With HSE06+SOC, we obtain for electron carriers in Ni2In-type barium hydride a Seebeck coefficient at 600 K (doping 1e+18 per cm³) of -594 μV/K, a Seebeck coefficient at 600 K (doping 1e+19 per cm³) of -396 μV/K, a Seebeck coefficient at 600 K (doping 1e+20 per cm³) of -207 μV/K and a Seebeck coefficient at 600 K (doping 1e+21 per cm³) of -67 μV/K.
Calculations on electron carriers in Nb3HfO6 (space group R-3, No. 148) with HSE06+SOC yield a Seebeck coefficient at 600 K (doping 1e+18 per cm³) of -760 μV/K, a Seebeck coefficient at 600 K (doping 1e+19 per cm³) of -562 μV/K, a Seebeck coefficient at 600 K (doping 1e+20 per cm³) of -362 μV/K and a Seebeck coefficient at 600 K (doping 1e+21 per cm³) of -156 μV/K.
With r2SCAN+SOC, we obtain for electron carriers in RbGeIO6 (space group P312, No. 149) a Seebeck coefficient at 600 K (doping 1e+18 per cm³) of -538 μV/K, a Seebeck coefficient at 600 K (doping 1e+19 per cm³) of -341 μV/K, a Seebeck coefficient at 600 K (doping 1e+20 per cm³) of -161 μV/K and a Seebeck coefficient at 600 K (doping 1e+21 per cm³) of -47 μV/K.
Calculations on holes in Ag3YTe3 (space group R-3, No. 148) with r2SCAN+SOC yield a Seebeck coefficient at 600 K (doping 1e+18 per cm³) of 482 μV/K, a Seebeck coefficient at 600 K (doping 1e+19 per cm³) of 294 μV/K, a Seebeck coefficient at 600 K (doping 1e+20 per cm³) of 165 μV/K and a Seebeck coefficient at 600 K (doping 1e+21 per cm³) of 61 μV/K.
Calculations on electron carriers in Zn2NI (space group Pnma, No. 62) with HSE06+SOC yield a Seebeck coefficient at 600 K (doping 1e+18 per cm³) of -379 μV/K, a Seebeck coefficient at 600 K (doping 1e+19 per cm³) of -192 μV/K and a Seebeck coefficient at 600 K (doping 1e+20 per cm³) of -60 μV/K.
Calculations on electron carriers in Ba2SrAs2O8 (space group R-3m, No. 166) with HSE06+SOC yield a Seebeck coefficient at 600 K (doping 1e+18 per cm³) of -469 μV/K, a Seebeck coefficient at 600 K (doping 1e+19 per cm³) of -274 μV/K and a Seebeck coefficient at 600 K (doping 1e+20 per cm³) of -107 μV/K.
With HSE06+SOC, we obtain for electron carriers in chalcopyrite cadmium tin arsenide (space group I-42d, No. 122) a Seebeck coefficient at 600 K (doping 1e+18 per cm³) of -159 μV/K and a Seebeck coefficient at 600 K (doping 1e+19 per cm³) of -66 μV/K.
Calculations on holes in NaInW2O8 (space group P2/c) with HSE06+SOC yield a Seebeck coefficient at 600 K (doping 1e+18 per cm³) of 775 μV/K, a Seebeck coefficient at 600 K (doping 1e+19 per cm³) of 576 μV/K, a Seebeck coefficient at 600 K (doping 1e+20 per cm³) of 378 μV/K and a Seebeck coefficient at 600 K (doping 1e+21 per cm³) of 183 μV/K.
With HSE06+SOC, we obtain for holes in ZrCaGe2O7 (space group C2, No. 5) a Seebeck coefficient at 600 K (doping 1e+18 per cm³) of 777 μV/K, a Seebeck coefficient at 600 K (doping 1e+19 per cm³) of 578 μV/K, a Seebeck coefficient at 600 K (doping 1e+20 per cm³) of 381 μV/K and a Seebeck coefficient at 600 K (doping 1e+21 per cm³) of 191 μV/K.
With r2SCAN+SOC, we obtain for electron carriers in RhScSi2 (space group Pnma, No. 62) (remark: The undoped crystal's own electrons and holes change the coefficient by 10 μV/K or more up to 10²¹ per cm³ at 300 K, up to 10²¹ at 600 K and up to 10²¹ at 900 K, and the second set's often at heavier doping and lower temperature too. Those values, of which some even have their sign reversed, hang on the overlap, and on giving electrons and holes the same relaxation time. HSE06 gives these bands no gap) a Seebeck coefficient at 600 K (doping 1e+18 per cm³) of 6 μV/K, a Seebeck coefficient at 600 K (doping 1e+19 per cm³) of 6 μV/K, a Seebeck coefficient at 600 K (doping 1e+20 per cm³) of 7 μV/K and a Seebeck coefficient at 600 K (doping 1e+21 per cm³) of 10 μV/K.
Calculations on electron carriers in Mg3CaSi4O12 (space group C2, No. 5) with r2SCAN+SOC yield a Seebeck coefficient at 600 K (doping 1e+18 per cm³) of -486 μV/K, a Seebeck coefficient at 600 K (doping 1e+19 per cm³) of -290 μV/K and a Seebeck coefficient at 600 K (doping 1e+20 per cm³) of -118 μV/K.
With r2SCAN+SOC, we obtain for electron carriers in ordered BeGe0.5Si0.5P2 (space group I-4, No. 82) (remark: The undoped crystal's own electrons and holes change the coefficient by 10 μV/K or more up to 10¹⁸ per cm³ at 900 K, and the second set's often at heavier doping and lower temperature too. Those values hang on the gap, and on giving electrons and holes the same relaxation time. r2SCAN usually makes a gap too narrow. HSE06 gives these bands a gap of 1.55 eV) a Seebeck coefficient at 600 K (doping 1e+18 per cm³) of -457 μV/K, a Seebeck coefficient at 600 K (doping 1e+19 per cm³) of -265 μV/K and a Seebeck coefficient at 600 K (doping 1e+20 per cm³) of -114 μV/K.
With HSE06+SOC, we obtain for holes in ZnCaSrP2 (space group Cmc21, No. 36) a Seebeck coefficient at 600 K (doping 1e+18 per cm³) of 524 μV/K, a Seebeck coefficient at 600 K (doping 1e+19 per cm³) of 328 μV/K, a Seebeck coefficient at 600 K (doping 1e+20 per cm³) of 153 μV/K and a Seebeck coefficient at 600 K (doping 1e+21 per cm³) of 57 μV/K.
Calculations on holes in AgKSe (space group P4/nmm, No. 129) with HSE06+SOC yield a Seebeck coefficient at 600 K (doping 1e+18 per cm³) of 635 μV/K, a Seebeck coefficient at 600 K (doping 1e+19 per cm³) of 438 μV/K, a Seebeck coefficient at 600 K (doping 1e+20 per cm³) of 248 μV/K and a Seebeck coefficient at 600 K (doping 1e+21 per cm³) of 104 μV/K.
With HSE06+SOC, we obtain for holes in GeAsSe (space group Pnna, No. 52) a Seebeck coefficient at 600 K (doping 1e+18 per cm³) of 742 μV/K, a Seebeck coefficient at 600 K (doping 1e+19 per cm³) of 544 μV/K, a Seebeck coefficient at 600 K (doping 1e+20 per cm³) of 346 μV/K and a Seebeck coefficient at 600 K (doping 1e+21 per cm³) of 152 μV/K.
With HSE06+SOC, we obtain for electron carriers in ordered Ba0.875Sr0.125TiO3 (space group I4mm, No. 107) a Seebeck coefficient at 600 K (doping 1e+18 per cm³) of -614 μV/K, a Seebeck coefficient at 600 K (doping 1e+19 per cm³) of -416 μV/K, a Seebeck coefficient at 600 K (doping 1e+20 per cm³) of -225 μV/K and a Seebeck coefficient at 600 K (doping 1e+21 per cm³) of -65 μV/K.